DFT results

Calculations on Ti5NbCo4 (No. 123) with r2SCAN meta-GGA yield a total magnetic moment per formula unit of 3.55 μB. With r2SCAN meta-GGA, we obtain for MnFe5Al4 (P4/mmm) (remark: another spin order may be lower) a net magnetic moment per formula unit of 13.24 μB. With r2SCAN meta-GGA, we obtain for Ta2MnRh9 (No. 123) a magnetic moment of 3.29 μB per formula unit. With HISS, we obtain for Co2Ni2Cu3 (No. 44) (remark: another spin order may be lower) a magnetic moment per formula unit of 5.61 μB. Calculations on Y3CuSn2 (No. 62) with r2SCAN+rVV10 yield a net magnetic moment per formula unit of 0.00 μB. With HSE06 hybrid DFT, we obtain for Cu2FeTiSe4 (No. 121) a total spin moment of 0.00 μB per formula unit. With r2SCAN meta-GGA, we obtain for Ca3AgAu2P3 (No. 194) a magnetic moment of 0.00 μB per formula unit. With r2SCAN+rVV10, we obtain for Rb2Ge2Se5 (Cmcm) a total magnetic moment of 0.00 μB/formula unit. With r2SCAN meta-GGA, we obtain for Ti4NbRh5 (No. 123) a total spin moment of 0.00 μB/formula unit. With HSE06+D3, we obtain for Cu2S (P63/mmc) a magnetic moment per formula unit of 0.00 μB. Calculations on CsNi2P2 (No. 139) with r2SCAN+rVV10 yield a total spin moment per formula unit of 0.00 μB. Calculations on BaOs4B4 (P42/n) with DFT (PBE) yield a net moment of 0.00 μB/formula unit. With r2SCAN meta-GGA, we obtain for Hf2MnCo2Al5 (P4/mbm) a total spin moment per formula unit of 0.00 μB. Calculations on KVOSe (No. 25) with HSE06 hybrid DFT (remark: another spin order may be lower) yield a net magnetic moment of 2.0 μB per formula unit. Calculations on ThHf2O6 (No. 150) with r2SCAN+rVV10 yield a magnetic moment of 0.00 μB per formula unit. With r2SCAN+rVV10, we obtain for CdThSe3 (No. 63) a net magnetic moment of 0.00 μB per formula unit.